{"formula": "RuPI", "sg": "P6̄m2", "xc": "rev-vdW-DF2", "unit-cell volume (6 atoms) [Å³]": 127.1, "volume per atom [Å³]": 21.18}
{"formula": "Li₁₆Mn₇ZrTe₈O₄₈", "sg": "R3", "xc": "r2SCAN+U", "cell volume V (hexagonal axes) [Å³]": 2297, "number of formula units Z": 3}
{"formula": "Ba2OS", "sg": "R-3m", "xc": "optB88-vdW", "cell volume (hexagonal axes) [Å³]": 319.5, "number of atoms in the cell": 12}
{"formula": "Pt₂P₈IF₂₃", "sg": "Cm", "xc": "HSE06+D3", "cell volume V (Z = 2) [Å³]": 1225}
{"formula": "BaPd₂GeP", "sg": "P4/nmm", "xc": "r²SCAN", "cell volume (10 atoms) [Å³]": 216.6}
{"formula": "Hf₂Nb₂WC₅", "sg": "R3m", "xc": "MACE-MPA-0 (machine-learned potential)", "volume of the conventional unit cell (hexagonal axes, Z = 3) [Å³]": 348.2}
{"formula": "Pb₂SeTe", "sg": "P4̄m2", "xc": "PET-OMat-S (machine-learned potential)", "unit-cell volume [Å³]": 179.5, "number of formula units Z": 1}
{"formula": "Al2Ga3As3Sb2", "sg": "R3m", "xc": "GGA-PBE", "conventional cell volume (hexagonal axes, 30 atoms) [Å³]": 785.5, "volume per atom [Å³]": 26.18}
{"formula": "AlTaO₄", "sg": "P4̄m2", "xc": "GGA-PBE", "unit cell volume (Z = 1) [Å³]": 60.56, "volume per atom [Å³]": 10.09}
{"formula": "ferroelectric LiTaO₃", "xc": "SevenNet-l3i5+D3(BJ) (machine-learned potential)", "unit-cell volume (hexagonal axes) [Å³]": 318.8, "number of atoms in the cell": 30, "volume per atom [Å³]": 10.63}
{"formula": "MoWRh₄Cu₂", "sg": "Cmmm", "xc": "optB88-vdW", "cell volume V [Å³]": 224.9, "number of formula units Z": 2}
{"formula": "GeSiN₂O", "sg": "Cm", "xc": "PET-MAD-S 1.6 (machine-learned potential)", "cell volume V (20 atoms) [Å³]": 254.7}
{"formula": "Li2Cd2NP", "sg": "R3m", "xc": "GGA-PBEsol", "volume of the conventional unit cell (hexagonal axes, 18 atoms) [Å³]": 277.1}
{"formula": "CdS", "sg": "P63mc", "xc": "GGA-PBEsol", "cell volume V [Å³]": 198.5, "number of formula units Z": 4}
{"formula": "In₂SnN", "sg": "P6₃/mmc", "xc": "r²SCAN", "volume of the unit cell [Å³]": 160.5, "number of atoms in the cell": 8, "volume per atom [Å³]": 20.06}
{"formula": "SrCrF6", "sg": "R-3m", "xc": "mBEEF", "cell volume V (hexagonal axes, Z = 3) [Å³]": 309.7}
{"formula": "KLiNb₂O₆", "sg": "R3m", "xc": "r²SCAN", "cell volume (hexagonal axes) [Å³]": 382.5, "number of formula units Z": 3}
{"formula": "CaMgAsCl", "sg": "R3̄m", "xc": "PET-OMAD-S+D3(BJ) (machine-learned potential)", "remark": "doubtful: it relaxed to a cell whose proportions differ from the given one's by over 8%", "unit cell volume (hexagonal axes, 24 atoms) [Å³]": 543.8}
{"formula": "In₂GaF₅", "sg": "I4mm", "xc": "r2SCAN+rVV10", "unit cell volume [Å³]": 302.6, "number of formula units Z": 2}
{"formula": "chalcopyrite CuGaSe₂", "xc": "PET-MAD-S 1.6+D3(BJ) (machine-learned potential)", "cell volume (16 atoms) [Å³]": 343.8}
{"formula": "Sc24GeTe11S24", "sg": "Pmmm", "xc": "LAK", "volume of the unit cell (Z = 1) [Å³]": 1555}
{"formula": "Fe3Ge", "sg": "Pm-3m", "xc": "MACE-MPA-0 (machine-learned potential)", "cell volume V (Z = 1) [Å³]": 48.81, "volume per atom [Å³]": 12.20}
{"formula": "TaW₂Mo₂", "sg": "I4/mmm", "xc": "MACE-MPA-0 (machine-learned potential)", "volume of the unit cell [Å³]": 163.0, "number of formula units Z": 2, "volume per atom [Å³]": 16.30}
{"formula": "HfZrV2Se8", "sg": "C2/m", "xc": "r2SCAN+D3(BJ)", "unit-cell volume [Å³]": 548.6, "number of formula units Z": 2}